crystal; space group; method; electronic heat capacity coefficient [mJ/(mol K²)]
CoCrP2; #11; PBEsol+DMFT; 7.444